Computed values

At the PET-MAD-S 1.6+D3(BJ) (machine-learned potential) level, Mo2SSeTe2 [C2/m] shows a cell volume V of 537.4 Å³ and a number of atoms in the cell of 24. At the MACE-MPA-0 (machine-learned potential) level, Y2ScAlO6 [P-6m2] shows a cell volume V of 129.8 Å³ and a number of formula units Z of 1.